Simulation summary

Task: estimate the r2SCAN result for hexagonal BaZn(CO₃)F₂ [P6₃/m, no. 176].
Answer: total spin moment 0.00 μB/formula unit

Q: What does r2SCAN give for Cr2MnGeN [Pmm2]?
A: The net magnetic moment is 0.00 μB/formula unit.

Task: estimate the r2SCAN result for NbFeP [Pnma].
Answer: total magnetic moment 0.00 μB/formula unit

Task: estimate the PBE+U result for orthorhombic CuCoGeO₄ [Imma, no. 74] (remark: other calculations of this phase find no net moment).
Answer: net magnetic moment 2.00 μB per formula unit